Calculated properties

## WC-type ZrSe
GGA-PBEsol results
softest optical mode frequency at q = 0 (negative if unstable): 238.2 cm^-1
average linear thermal expansion coefficient at 300 K: 7.715 10⁻⁶/K
Grüneisen coefficient at a temperature of 300 K: 1.502
isobaric heat capacity Cp at T = 300 K: 47.18 J/(mol K)
298.15 K entropy: 59.16 J/(mol K)

## Ba4LaRu3O12 (C2/m)
r²SCAN results
constant-volume heat capacity at 50 K: 112 J/(mol K)
constant-volume heat capacity at 100 K: 220 J/(mol K)
constant-volume heat capacity at 200 K: 350 J/(mol K)
constant-volume heat capacity at 298 K: 412 J/(mol K)
constant-volume heat capacity at 600 K: 472 J/(mol K)
constant-volume heat capacity at 1000 K: 490 J/(mol K)

## Cs3Ba2USe6 (C2/m)
r²SCAN+rVV10 results
constant-volume heat capacity at 50 K: 168 J/(mol K)
constant-volume heat capacity at 100 K: 251 J/(mol K)
constant-volume heat capacity at 200 K: 286 J/(mol K)
constant-volume heat capacity at 298 K: 293 J/(mol K)
constant-volume heat capacity at 600 K: 298 J/(mol K)
constant-volume heat capacity at 1000 K: 299 J/(mol K)

## AgBiO2 (P21/m, monoclinic)
r²SCAN+rVV10 results
constant-volume heat capacity at 50 K: 29.2 J/(mol K)
constant-volume heat capacity at 100 K: 50.8 J/(mol K)
constant-volume heat capacity at 200 K: 74.8 J/(mol K)
constant-volume heat capacity at 298 K: 85.6 J/(mol K)
constant-volume heat capacity at 600 K: 95.6 J/(mol K)
constant-volume heat capacity at 1000 K: 98.4 J/(mol K)

## Rh2NbIn (Fm-3m, cubic)
r²SCAN results
energy above the convex hull: 80 meV per atom
E_coh per atom: 5.37 eV atom⁻¹
D(EF): 0.92 per eV per atom
γ_band: 8.64 mJ/(mol K²)
density: 10.56 g/cm3

## Y2ZrNbN4 (P2/m, monoclinic)
r²SCAN results
energy above the convex hull: 59 meV per atom
E_coh per atom: 6.70 eV atom⁻¹
D(EF): 0.33 per eV per atom
γ_band: 6.32 mJ/(mol K²)
density: 6.83 g/cm3

## amorphous S-Se-Ga-Te (27 at.% Se, 22 at.% Ga and 21 at.% Te, balance S)
r²SCAN+rVV10 results
remark: a learned potential made the glass
phonon entropy at 300 K: 4.61 k_B per atom
zero-point vibrational energy (ZPVE): 30.8 meV per atom

## CoNi2 (P21/m, monoclinic)
r²SCAN results
energy above the convex hull: 33 meV per atom
E_coh per atom: 4.66 eV atom⁻¹
D(EF): 1.10 per eV per atom
γ_band: 7.80 mJ/(mol K²)
density: 9.23 g/cm3

## La11Cu4Zn9 (Cmmm, orthorhombic)
r²SCAN results
energy above the convex hull: 28 meV per atom
E_coh per atom: 3.27 eV atom⁻¹
D(EF): 0.82 per eV per atom
γ_band: 46.3 mJ/(mol K²)
density: 6.71 g/cm3

## amorphous Si0.24C0.76:H (25 at.% H, 2.700 g/cc)
r²SCAN+rVV10 results
remark: a learned potential made the glass; the glass is under strong stress
phonon entropy at 300 K: 0.771 k_B per atom
zero-point vibrational energy (ZPVE): 181 meV per atom

## HgCd2Se2S (Cmc21, orthorhombic)
a learned potential, harmonic, at constant volume, without any electrons' part, on a structure that the potential relaxed and DFT didn't results
harmonic heat capacity at 298 K by a learned potential: 142.2 J/(mol K)

## amorphous Si73Al27 oxynitride with 62% N
r²SCAN+rVV10 results
remark: a learned potential made the glass
phonon entropy at 300 K: 1.37 k_B per atom
zero-point vibrational energy (ZPVE): 106 meV per atom